MgZnSn2P3Sb [No. 1] was studied in GGA-PBEsol, where its cell volume equals 203.9 Å³ and its number of formula units Z equals 1.

CaAgO2 [P4/mmm] was studied in HSE, where its cell volume equals 53.96 Å³, its number of formula units Z equals 1 and its volume per atom equals 13.49 Å³.

NaLiCdSnTe4 [No. 82] was studied in rVV10, where its unit cell volume (Z = 2) equals 580.2 Å³.

Within rev-vdW-DF2, Ag2TeCl6 [No. 148] is found to have a conventional cell volume (hexagonal axes) of 683.9 Å³ and a number of atoms in the cell of 27.